Within r2SCAN+rVV10, Ti₃ScAs₂ (space group I4mm) is found to have a unit cell volume of 200.9 Å³ and a number of atoms in the cell of 12.